DFT results

Formula & Symmetry & System & Method & Median free path (heat carriers) [nm] & Median speed (heat carriers) [km/s] & Median lifetime (heat carriers) [ps] \\
\hline
ZrNb3O6 & R-3 & at 600 K & r²SCAN & 49 & 3.5 & 12 \\
monoclinic Sr₅CaSe₆ & C2/m & at 300 kelvin & r2SCAN+rVV10 & 37 & 2.2 & 17 \\
RbLaMo2O8 & P4/nnc & at 300 K & r²SCAN & 10 & 2.0 & 5.1 \\
Ca2AlGeP & P21/m & at 600 K & r²SCAN & 5.4 & 2.8 & 1.7 \\
monoclinic niobium dioxyfluoride & Cc & at 300 kelvin & r²SCAN & 4.2 & 3.0 & 1.3 \\
monoclinic Cu₂ZrTeSeS & C2/m & at 300 kelvin & r²SCAN & 40 & 1.9 & 20 \\
trigonal magnesium aluminate & P3m1 & at 600 kelvin & r²SCAN & 38 & 5.9 & 5.4 \\
rhombohedral La₂SF₄ & R3̄m & at 300 kelvin & r²SCAN & 11 & 2.5 & 4.0 \\
tetragonal CuGa₅Te₈ & P4̄2m & at 300 kelvin & r2SCAN+rVV10 & 74 & 1.7 & 41 \\
Ag3TaTe2Se2 & Cmm2 & at 300 K & r2SCAN+rVV10 & 60 & 1.1 & 43 \\
monoclinic Ca₅VO₆ & C2/m & at 600 kelvin & r2SCAN+U & 31 & 4.4 & 6.3 \\
monoclinic CuMg₂V₂O₈ & P2₁/c & at 600 kelvin & r²SCAN & 14 & 3.6 & 3.9 \\
Cu6MnTaSe8 & F-43m & at 300 K & r²SCAN & 110 & 1.7 & 72 \\
tetragonal RbLaSe₄ & P4/nbm & at 300 kelvin & r2SCAN+rVV10 & 15 & 1.9 & 6.8 \\
K3ZrIr2O9 & P63/mmc & at 600 K & r²SCAN & 12 & 2.8 & 4.1 \\
MnGa2MoO6 & C2/c & at 600 K & r2SCAN+U & 36 & 3.2 & 9.3 \\